Simulation summary

When half-Heusler MgNiSb is calculated with PBEsol with spin–orbit coupling, the bulk resistivity at room temperature is 8.5 μΩ cm.